bcc Cs(100) on tetragonal PrOI(001) by r²SCAN+rVV10 => shortest distance across 3.75 Å, interface dipole -0.69 eV
B2 PrHg(100) on tetragonal WO$_{3}$(001) by r²SCAN+rVV10 => shortest distance across 2.43 Å, interface dipole -2.67 eV
tetragonal TiAlN$_{2}$(001) [rock salt (100)] on InSe(0001) [P-6m2] by r²SCAN+rVV10 => shortest distance across 2.73 Å, interface dipole -3.08 eV
orthorhombic BaPd(010) on orthorhombic LaYO$_{3}$(100) by r²SCAN+rVV10 => shortest distance across 2.55 Å, interface dipole -0.26 eV
face-centered cubic Au(111) on cubic K$_{2}$SiF$_{6}$(111) by r²SCAN+rVV10 => shortest distance across 3.21 Å, interface dipole 0.718 eV
Fm-3m NbN(100) on R-3c IrF3(11-20) by r²SCAN+rVV10 => shortest distance across 2.00 Å
orthorhombic MoP$_{2}$(010) on cubic BP(100) by r²SCAN+rVV10 => shortest distance across 1.96 Å
cubic ScPt(110) on tetragonal CdSnP$_{2}$(110) by r²SCAN+rVV10 => shortest distance across 2.38 Å, interface dipole -0.704 eV
tetragonal CuAl$_{2}$(211) on zinc-blende BN(110) by r²SCAN+rVV10 => shortest distance across 1.96 Å, interface dipole -0.961 eV
monoclinic Ni$_{3}$Sn$_{4}$(100) on orthorhombic GeAsSe(001) by r²SCAN+rVV10 => shortest distance across 2.25 Å
tetragonal Zr$_{2}$Si(001) on cubic CaO(100) by r²SCAN+rVV10 => shortest distance across 2.25 Å, interface dipole 3.56 eV
cubic Mo$_{3}$Ga(100) on tetragonal PtS(101) by r²SCAN+rVV10 => shortest distance across 2.26 Å, interface dipole -1.21 eV